Simulation summary

DFT (r2SCAN) predicts that Ti4NbIr [C2/m] has a Fermi-level density of states g(EF) in the presence of SOC of 1.05 per eV per atom and an atomization energy per atom with SOC of 5.61 eV/atom.